Formula & Symmetry & Method & Result \\
\hline
tetragonal Rh2 Ru1 Ti3 & P4/mmm & r²SCAN & unit cell volume (Z = 1) 87.71 Å³ \\
tetragonal As2 Co1 Rh1 Sr1 & I-4m2 & PBEsol & volume of the conventional unit cell (Z = 2) 184.1 Å³ \\
cubic tungsten(IV) oxide & Fm-3m & PBEsol & unit cell volume (Z = 4) 117.3 Å³ \\
tetragonal B1 Ca1 Li1 N2 & I-4m2 & PET-MAD-S 1.6 (machine-learned potential) & unit-cell volume 162.0 Å³; number of formula units Z 2 \\